| Compound | Symmetry | Method | Remark | Result |
|---|---|---|---|---|
| PbSnS₂ | P4/mmm | LDA | - | cell volume (4 atoms) 95.02 Å³ |
| NiAs-type AlAs | P63/mmc | PBEsol | - | cell volume 72.25 Å³; number of formula units Z 2 |
| orthorhombic CuS | Cmcm | r²SCAN | - | cell volume 402.0 Å³; number of formula units Z 12 |
| hP12-WB₂ | - | HSE06 | - | cell volume 108.7 Å³; number of atoms in the cell 12 |
| MnYSi | P4/nmm | r²SCAN+rVV10 | - | cell volume 114.7 Å³; number of formula units Z 2 |
| BiSc₂LiO₆ | R3 | r²SCAN | - | cell volume (hexagonal axes) 359.0 Å³; number of atoms in the cell 30; volume per atom 11.97 Å³ |
| Al₁₁O₁₅N | P1 | HSE06 | - | cell volume 247.1 Å³; number of atoms in the cell 27 |
| ZrTi5N6 | C2/m | GFN1-xTB (tight binding) | - | cell volume (Z = 2) 222.0 Å³ |
| Bi₃La₄Br | I4/mmm | r²SCAN+rVV10 | - | cell volume (Z = 2) 555.4 Å³ |
| K | Im-3m | r²SCAN | - | cell volume 153.1 Å³; number of atoms in the cell 2 |
| Ce2YbHfO6 | P21/c | r²SCAN+U | - | cell volume 286.2 Å³; number of atoms in the cell 20 |
| FeMnTa₂ | P4/mmm | r²SCAN | - | cell volume 56.80 Å³; number of atoms in the cell 4 |
| Mn₂V₃Nb₃ | R3m | PBE | - | cell volume (hexagonal axes) 345.7 Å³; number of formula units Z 3; volume per atom 14.40 Å³ |
| Sn₃ZrSe₈ | P3̄m1 | LDA | - | cell volume (Z = 1) 293.7 Å³ |
| Sn₄Zn₃MgSr₂ | P4̄m2 | r²SCAN | - | cell volume 251.4 Å³; number of atoms in the cell 10 |
| Sn₄CuAu₃ | P2/m | PET-OMat-S (machine-learned potential) | - | cell volume (8 atoms) 182.3 Å³ |
| AlRhPtRu | F4̄3m | r²SCAN | - | cell volume 227.6 Å³; number of atoms in the cell 16 |
| TaHf₈ | I4/mmm | PBEsol | - | cell volume 378.8 Å³; number of atoms in the cell 18 |
| Na₅RbAs₂ | P3̄m1 | r²SCAN+rVV10 | - | cell volume 441.1 Å³; number of formula units Z 2 |
| Al₃PdTi₂ | R3̄m | HSE06 | - | cell volume (hexagonal axes, 18 atoms) 283.4 Å³ |
| AgAuCs₂Cl₆ | Fm3̄m | PET-OMat-S (machine-learned potential) | - | cell volume 1134 Å³; number of formula units Z 4; volume per atom 28.34 Å³ |
| Ru₂LaSiP | I4mm | r²SCAN | - | cell volume 174.3 Å³; number of atoms in the cell 10 |
| Suzuki-type VLi₆Cl₈ | - | r²SCAN | - | cell volume 1065 Å³; number of atoms in the cell 60; volume per atom 17.74 Å³ |
| CuBa₂O₄ | Fmmm | PBEsol | - | cell volume 405.0 Å³; number of atoms in the cell 28; volume per atom 14.46 Å³ |
| Na6Mg3Si4Se12 | P2 | r²SCAN+rVV10 | - | cell volume 577.5 Å³; number of formula units Z 1 |
| HfNi2As2 | P-3m1 | r²SCAN | - | cell volume (5 atoms) 79.08 Å³ |
| ordered ZnS₀.₁₂₅Se₀.₈₇₅ | P3m1 | PET-OMAD-S (machine-learned potential) | - | cell volume (16 atoms) 351.6 Å³ |
| Ti₂Lu₅LiO₁₂ | Cc | r²SCANh | - | cell volume 912.0 Å³; number of formula units Z 4; volume per atom 11.40 Å³ |
| Sn₂Rb₂O₃ | R3̄m | r²SCAN | - | cell volume (hexagonal axes, Z = 3) 488.9 Å³ |
| Ti₃FeRbO₈ | Cm | PBE+U | - | cell volume 318.5 Å³; number of atoms in the cell 26; volume per atom 12.25 Å³ |
| Sc35GeN32 | P3m1 | r²SCAN | - | cell volume (Z = 1) 816.7 Å³ |
| In₃PtPd₂Ti₃ | P6̄2m | LDA | doubtful | cell volume 149.4 Å³; number of atoms in the cell 9 |